{"formula": "β″-MgAl3", "case": "spin-orbit: if heavy", "xc": "DFT (r2SCAN)", "ω_log [meV]": 25.1, "clean-limit λL (r2SCAN, SOC-corrected where applicable) [nm]": 24, "intrinsic coherence length ξ0 (r²SCAN, SOC-corrected where applicable) [nm]": 3773, "λ × mean-squared phonon energy from r2SCAN (SOC correction included, if any) [meV²]": 301}